MgZnAl4O8 (No. 216) by rigid-ion Morse (force field) → unit-cell volume 523.9 Å³, number of formula units Z 4
In2B3P5 (Imm2) by DFT (r2SCAN) → unit-cell volume (Z = 2) 326.4 Å³